Calculated properties

DFT-r2SCAN run on V2WMn3 (P4/mmm) (remark: may be wrong, to judge by measurements) finished: TC = 2180 K, mean-field ordering temperature = 3210 K, Curie–Weiss temperature = -5450 K, spin wave (SW) bandwidth WSW = 928 meV
DFT-r2SCAN run on YHg2 (P6/mmm) finished: TC = 76 K, mean-field ordering temperature = 104 K, Curie–Weiss temperature = 104 K, spin wave (SW) bandwidth WSW = 392 meV